Calculated properties

crystal; space group; case; functional; result
orthorhombic YNiB4; Pbam; -; r²SCAN; "permittivity at 633 nm (ε1) 3.2; permittivity at 633 nm (ε2) 12"
orthorhombic NbMo6Cr; Amm2; -; r²SCAN; "resistivity times mean free path along worst axis 10.4 ×10⁻¹⁶ Ω m²; spin polarisation of current -13 %"
InAl3N2As2; P3m1; on the lattice of GaAl3N2As2; r²SCAN; "mean distance to the nearest neighbour 2.036 Å; mean distance from the In site to its 3 nearest neighbours 2.163 Å"
Ca2InN; Cmcm; -; r²SCAN; resistivity at 300 K of a square wire 8 nm wide in r2SCAN 81.7 μΩ cm
orthorhombic K2PtTeS; Imm2; -; r2SCAN + spin-orbit coupling; "valence spin splitting 30 meV; valence spin splitting coefficient α 0.12 eV Å; conduction spin splitting 150 meV"
P4/nmm LaSF(001) on P21/c XeF4(10-2); -; -; r2SCAN+rVV10; "work of separation 0.60 J/m²; shortest distance across 2.17 Å; interface dipole -0.81 eV"
Sc4PdAgGa2; R-3m; -; r²SCAN; "field gradient Vzz (Ga) 0.18 ×10²¹ V/m²; field gradient's asymmetry (Ga) 0.00; quadrupole coupling size (Ga) 0.757 MHz; highest NQR line (Ga) 0.379 MHz"
tetragonal V2RhPtH; P4/mmm; -; r²SCAN; states at the Fermi level 0.49 per eV per atom